First-principles data

CsK2LiGe2Si2 (Pnma); r²SCAN; average volume per atom: 31.0 Å3/atom
Rb2AgF5 (P4/mmm), -1.5% uniaxial strain along [100]; r²SCAN; average volume per atom: 19.3 Å3/atom